First-principles data

compound & space group & theory & remark & avg. Fermi velocity v$_F$ [10⁵ m/s] \\
\hline
Y$_2$PdAg & P4/mmm & rev-vdW-DF2 & doubtful & 4.635 \\